Simulation summary

formula  symmetry  functional  remark  result
PbFCl-type BiOBr  -  RPBE  it relaxed far from the starting structure  unit cell volume (6 atoms) 165.8 Å³; volume per atom 27.64 Å³
NaI  R-3m, #166  r2SCAN+rVV10  -  unit cell volume (hexagonal axes, Z = 9) 589.3 Å³
LaZr2Ru2  I4/mmm  DFT-r2SCAN  -  unit cell volume (Z = 2) 225.7 Å³
B3AlP3Sb  Amm2  DFT-PBE  -  volume of the unit cell (Z = 2) 243.9 Å³